LiNaB₁₂C₂ in Pm
functional: r²SCAN
ΔH_f: -0.19 eV atom⁻¹